DFT results

crystal & symmetry & method & remark & magnetic moment [μB/formula unit] \\
\hline
monoclinic barium chromium oxide (Ba$_2$CrO$_5$) & C2/m, monoclinic & r2SCAN meta-GGA & - & 0.00 \\
cubic nickel gallium chromium selenide (NiGaCr$_4$Se$_8$) & F$\bar{4}$3m, cubic & r2SCAN meta-GGA & - & 0.00 \\
Ir4AgB3 & Pmmm & r2SCAN meta-GGA & - & 0.00 \\
Zr3MoN5 & Cm & r2SCAN meta-GGA & - & 0.00 \\
monoclinic potassium silver selenide (KAg$_3$Se$_2$) & C2/m, monoclinic & r2SCAN meta-GGA & - & 0.00 \\
rhombohedral rubidium manganese chromium chloride (RbMnCrCl$_6$) & R3, rhombohedral & DFT (PBE) & - & 8.00 \\
tetragonal intermetallic TaCo$_6$Cu & P4/mmm, tetragonal & DFT (PBEsol) & another spin order may be lower & 7.28 \\
Cu2Se & P4212 & r2SCAN meta-GGA & - & 0.00 \\
hexagonal intermetallic LiZnGa & P6$_3$/mmc, hexagonal & r2SCAN meta-GGA & - & 0.00 \\
CrNbVO6 & Cm & r2SCAN meta-GGA & - & 4.00 \\
rock-salt zinc oxide & - & HSE06 hybrid DFT & - & 0.00 \\
triclinic CrGe$_2$F$_6$ & P$\bar{1}$, triclinic & BEEF-vdW & another spin order may be lower & 4.00 \\
Pt2Te3 & R-3m & r2SCAN+D4 & - & 0.00 \\
orthorhombic BBO (BaB$_2$O$_4$) & Pbcn, orthorhombic & r2SCAN meta-GGA & - & 0.00 \\
trigonal strontium tin chloride (SrSn$_2$Cl$_6$) & P3, trigonal & r2SCAN+rVV10 & - & 0.00 \\
hexagonal intermetallic ScURe$_4$ & P6$_3$mc, hexagonal & mBEEF & another spin order may be lower & 2.07 \\
orthorhombic Li$_2$B$_3$O$_2$N$_2$F & Cmc2$_1$, orthorhombic & r2SCAN meta-GGA & - & 0.00 \\
Cs2Cu3O2Br & P-3m1 & r2SCAN+rVV10 & - & 0.00 \\
rhombohedral manganese indium tin oxide (MnIn$_2$SnO$_6$) & R3, rhombohedral & HSE06 hybrid DFT & other calculations of this phase find no net moment & 5.0 \\
monoclinic intermetallic MnFe$_2$Al$_3$ & P2/m, monoclinic & MS0 & another spin order may be lower & 2.92 \\
tetragonal intermetallic CoNiPd & I4mm, tetragonal & r2SCAN meta-GGA & - & 3.01 \\
ZnCoSnO4 & Imma, no. 74 & r2SCAN+U & - & 0.00 \\
tetragonal intermetallic FeCo$_3$PtNi$_3$ & P4mm, tetragonal & AM05 & another spin order may be lower & 10.31 \\
rhombohedral ruthenium boride (Ru$_3$B$_4$) & R$\bar{3}$m, rhombohedral & r2SCAN meta-GGA & - & 0.00 \\